Calculations on La5PtSe4 (space group I4/mmm) with PBEsol + SOC yield an ω_p of 3.0 eV, an rms Fermi velocity of 0.43 ×10⁶ m/s, a logarithmic average phonon frequency ω_log of 9.6 meV, an Allen–Dynes root-mean-square phonon frequency ω_2 of 12 meV, an Eliashberg function moment 2∫ω α²F(ω) dω of 44 meV² and a λ-weighted median phonon energy of 9.8 meV.

Calculations on Ga4Te2SeS (space group Pm) with HSE06+D3 (remark: doubtful: two programs disagree under rev-vdW-DF2) yield a cell length c of 8.584 Å and a conventional-cell β of 102.4 °.

With r²SCAN, we obtain for LiFeAs (space group P4/nmm, tetragonal) a principal EFG component V_zz at the Li site of -0.04 ×10²¹ V/m², an EFG asymmetry parameter η at the Li site of 0.41, a magnitude of the Li quadrupole coupling constant of 0.041 MHz, a highest nuclear quadrupole resonance frequency of lithium of 0.021 MHz, a principal EFG component V_zz at the Fe site of -3.15 ×10²¹ V/m² and an EFG asymmetry parameter η at the Fe site of 0.15.

Calculations on C₇H₇Cl₂CuN₇ (space group P1̄, triclinic) (pressurized to 1.5 GPa) with r²SCAN+D3(BJ) yield a min. optical phonon freq. at Γ (imag. as negative) of 34.53 cm^-1.